Computed values

[r2SCAN+rVV10] amorphous In–Ge–Se–S (14 at.% In, 22 at.% Ge, 6 at.% Se and 58 at.% S) (remark: a learned potential made the glass): electronic dielectric constant = 5.57, static dielectric constant = 11.5
[r2SCAN+rVV10] amorphous Sn0.69Si0.23In0.08Ox (remark: a learned potential made the glass): electronic dielectric constant = 3.70, static dielectric constant = 12.1